{"formula": "SrPtCuZn", "sg": "R3m", "xc": "DFT (LDA)", "N(E) within ~0.2 eV of EF [states/eV per atom]": 0.372, "mean magnitude of the group velocity on the Fermi surface [10⁵ m/s]": 6.211}
{"formula": "PtAu", "sg": "P6_3/mmc", "xc": "SG4", "N(E) within ~0.2 eV of EF [states/eV per atom]": 0.608, "mean magnitude of the group velocity on the Fermi surface [10⁵ m/s]": 6.108, "directionally averaged bare plasma frequency [eV]": 6.689, "Drude ħω_p (ab-plane component) [eV]": 7.113, "bare c-axis plasma frequency ωp,c [eV]": 5.747, "product of resistivity and electron mean free path, averaged over directions [10⁻¹⁶ Ω m²]": 8.358}
{"formula": "Sc2InS", "case": "(11-20)-oriented film, thickness ≈ 9 Å, indices referred to the ordered cell", "xc": "HSEsol", "N(E) within ~0.2 eV of EF [states/eV per atom]": 0.505}
{"formula": "HfZrSnSe6", "sg": "P3m1", "xc": "DFT-PBEsol", "N(E) within ~0.2 eV of EF [states/eV per atom]": 0.392}